Computed values

We ran r2SCAN+DMFT at 600 K with a fixed double counting, paramagnetic on Fe2Co3Ga [P-3m1] and found that its DMFT spectral gap in the paramagnetic state is 0.0 eV, its largest equal-time local moment ⟨m_z²⟩^(1/2) from dynamical mean-field theory (DMFT) is 2.76 μB and its maximum single-axis long-lived local moment of the paramagnetic phase from DMFT is 2.55 μB.

When the cubic CdSe(110)/tetragonal GeO₂(110) heterointerface is calculated with r2SCAN+rVV10 with HSE06 band edges, the VBO (CdSe − GeO₂) is 2.10 eV and the CBO (CdSe − GeO₂) is -0.264 eV.

When ZnMnMo₄O₈ [F4̄3m] is calculated with r2SCAN+U, the bulk elastic modulus is 163 GPa.

We ran r2SCAN+U on CaMg₆MnO₈ (100) [P4/mmm] and found that its surface energy σ is 0.82 J/m².

We ran DFT-r2SCAN on RaPdO₃ [P6₃/mmc] and found that its r2SCAN band gap without spin-orbit coupling is 1.72 eV.

When BaPb₂BrF₅ [P4/nmm] is calculated with DFT-r2SCAN, the E_hull is 0.0 meV per atom, the E_coh is 4.39 eV atom⁻¹, the calculated density is 6.99 g/cc and the formation enthalpy with spin-orbit coupling is -2.820 eV atom⁻¹.

When Mg₃Cd₄ZnO₈ [Pmm2] is calculated with DFT-HSE06 (remark: doubtful: it includes the strain energy of another functional's geometry), the E_f is -1.70 eV atom⁻¹.

When Sc₆In₅Al [Cmmm] is calculated with DFT-r2SCAN, the zz component of the Al electric-field-gradient tensor in its principal axis system is -2.61 ×10²¹ V/m², the asymmetry parameter η of the Al EFG tensor is 0.07, the Al NQCC (absolute value) is 9.27 MHz and the highest ν_NQR(Al) is 2.78 MHz.

We ran DD-RSH-CAM on a vanadium dopant on a Cu site in YCuOSe [P4/nmm] and found that its (+2/+1) CTL below the CBM is 2.65 eV, its (+1/0) CTL above the VBM is 2.26 eV, its (+1/0) CTL below the CBM is 0.75 eV and its (0/-1) CTL above the VBM is 2.63 eV.

We ran DFT-HSE06 on K₂NdPmS₄ [P2/m] (remark: 4f levels left out) and found that its calculated band gap is 3.12 eV.

We ran DFT-r2SCAN on Ti₄CoBi₂ [I4/mcm] and found that its absolute value of the spin moment μS at the Ti site (SOC included) is 0.42 μB.

When Sc₅ZrAs₆ [C2/m] is calculated with DFT-r2SCAN, the Drude plasma frequency is 3.50 eV, the Fermi velocity vF (rms) is 7.09 ×10⁵ m/s, the ρ0 × λ is 28.8 ×10⁻¹⁶ Ω m², the ωp,min is 3.42 eV, the max. plasma freq. is 3.62 eV and the resistivity × MFP along the best axis is 27.0 ×10⁻¹⁶ Ω m².

We ran SCAN on Bi₂Ir₂O₇ (bismuth iridate) [Fd3̄m] and found that its magnetic moment per atom is 0.00 Bohr magnetons per atom.

When NiSiTe [Pca2₁] is calculated with r2SCAN + spin-orbit coupling (remark: The undoped crystal's own electrons and holes change the coefficient by 10 μV/K or more up to 10²¹ per cm³ at 300 K, up to 10²¹ at 600 K and up to 10²¹ at 900 K, and the second set's often at heavier doping and lower temperature too. Those values hang on the overlap, and on giving electrons and holes the same relaxation time. r2SCAN can close a real gap. HSE06 gives these bands no gap), the conductivity-to-relaxation-time ratio (undoped, a direction, 300 K) is 53 ×10¹⁸ per Ω m s, the conductivity-to-relaxation-time ratio (undoped, a direction, 600 K) is 58 ×10¹⁸ per Ω m s, the conductivity-to-relaxation-time ratio (undoped, a direction, 900 K) is 64 ×10¹⁸ per Ω m s, the ratio of b-axis electrical conductivity to relaxation time at 300 K without doping is 39 ×10¹⁸ per Ω m s, the ratio of b-axis electrical conductivity to relaxation time at 600 K without doping is 44 ×10¹⁸ per Ω m s and the ratio of b-axis electrical conductivity to relaxation time at 900 K without doping is 51 ×10¹⁸ per Ω m s.

When La₂IrZn₂ [C2/m] is calculated with DFT-r2SCAN, the density of states at the Fermi energy including spin-orbit interaction is 0.70 per eV per atom and the SOC-corrected cohesive energy is 3.96 eV atom⁻¹.

When Cr2GaC MAX phase [P63/mmc] (-3% biaxial strain in the (0001) plane) is calculated with PBEsol+DMFT, the largest paramagnetic-state d-shell local moment at long times is 0.311 μB, the maximum equal-time d-shell moment is 1.932 μB and the m*/m_band is 1.332.

We ran r2SCAN shifted to the HSE06 gap on alpha-iron tetraphosphide [P2₁/c] and found that its calculated absorption onset energy minus bandgap is 0.26 eV, its absorption threshold for vertical transitions at α = 10 μm⁻¹ is 2.63 eV, its α_dir(589 nm) is 0.00 per μm and its maximum theoretical PV efficiency for a 0.5-micrometer-thick absorber (direct absorption only) is 15.1 %.

We ran DFT-r2SCAN on LaUO₂(CN₂) [Cm] and found that its VB1–VB2 splitting in the spin channel of the VBM is 0.01 eV.

When Cs₂GeO₂S [C2/m] is calculated with r2SCAN+rVV10, the E_hull is 32 meV per atom, the E_coh is 4.08 eV atom⁻¹ and the calculated density is 4.18 g/cc.

We ran HSE06 + spin-orbit coupling on electrons in CuPt-ordered InGaP2 [R3m] and found that its S (900 K, doping 1e+18 cm⁻³) is -399 uV/K, its S (900 K, doping 1e+19 cm⁻³) is -219 uV/K and its S (900 K, doping 1e+20 cm⁻³) is -135 uV/K.

We ran r2SCAN+U on sarcopside Fe3(PO4)2 [P21/c] and found that its stiffness matrix element C46 is -11.5 GPa.

We ran DFT-r2SCAN on Fe₂Ge [I4/mmm] and found that its D(EF) is 0.59 per eV per atom.

When K₂ThI₆ [P3̄1m] is calculated with r2SCAN+rVV10 shifted to the HSE06 gap, the ordinary refractive index at 589 nm is 1.93 and the nc(589 nm) is 1.94.

When NaPu(PO4)2 [C2/m] is calculated with r2SCAN+U, the minimum phosphorus–oxygen bond distance d_min is 1.47 Å, the minimum plutonium–oxygen bond distance d_min is 2.12 Å and the minimum sodium–oxygen bond distance d_min is 2.27 Å.